Hf4S (#13) by DFT (r2SCAN) -> density of electronic states at εF 0.52 per eV per atom
TaV2Sn (#123) by DFT (r2SCAN) -> density of electronic states at εF 0.75 per eV per atom
Zr2Rh3Si4 (Cmce) by DFT (r2SCAN) -> density of electronic states at εF 0.32 per eV per atom
ScRh6As4 (#187) by DFT (r2SCAN) -> density of electronic states at εF 0.50 per eV per atom